Calculated properties

Crystal, Symmetry, Theory, Calculated Eg [eV]
intermetallic MgAg5, P-62m, r²SCAN, 0.00